Calculated properties

r2SCAN+SOC run on tetragonal Y4SiGeS2 (I-4m2, No. 119) finished: conventional cell volume (16 atoms) = 374.2 Å³
r2SCAN meta-GGA run on orthorhombic GaAl2P3 (Cmc2_1, No. 36) finished: conventional cell volume (24 atoms) = 491.5 Å³, volume per atom = 20.48 Å³
PET-OMat-S (machine-learned potential) run on CdZnSe2 (P3m1) finished: conventional cell volume = 106.8 Å³, number of atoms in the cell = 4
DFT (PBEsol) run on Ti3Cr2 (R-3m) finished: conventional cell volume (hexagonal axes) = 211.4 Å³, number of formula units Z = 3
HSE06 hybrid DFT run on orthorhombic Nb2VMn3Al6 (Imm2, No. 44) finished: conventional cell volume = 322.3 Å³, number of formula units Z = 2
r2SCAN meta-GGA run on monoclinic LiBa2TcN4 (P2_1/m, No. 11) finished: conventional cell volume (16 atoms) = 273.6 Å³
rigid-ion Morse (force field) run on orthorhombic BST50 (Amm2, No. 38) (remark: doubtful) finished: conventional cell volume (20 atoms) = 249.0 Å³
r2SCANh run on orthorhombic Ag2GeS3 (Cmc2_1, No. 36) finished: conventional cell volume (Z = 4) = 536.4 Å³, volume per atom = 22.35 Å³
SevenNet-l3i5 (machine-learned potential) run on cubic Rh4Sn3Pb5 (P-43m, No. 215) finished: conventional cell volume (Z = 1) = 288.7 Å³
r2SCAN+D3(BJ) run on triclinic Ti2SnS2SeTe3 (P1, No. 1) finished: conventional cell volume (Z = 1) = 232.4 Å³
DFT (PBEsol) run on monoclinic TiTa2W2Cr (C2/m, No. 12) finished: conventional cell volume = 191.3 Å³, number of formula units Z = 2
r2SCAN meta-GGA run on SrGa2Si2O8 feldspar finished: conventional cell volume (Z = 8) = 1462 Å³, volume per atom = 14.06 Å³
TM run on cubic chromium diselenide (Pa-3, No. 205) finished: conventional cell volume (Z = 4) = 218.7 Å³, volume per atom = 18.23 Å³
r2SCAN meta-GGA run on trigonal Y3C2I (P-3m1, No. 164) finished: conventional cell volume (6 atoms) = 125.8 Å³
PET-MAD-S 1.6 (machine-learned potential) run on monoclinic NiTi (P2_1/m, No. 11) finished: conventional cell volume (Z = 2) = 54.47 Å³
DFT (PBEsol) run on FeB-type YNi finished: conventional cell volume = 155.1 Å³, number of atoms in the cell = 8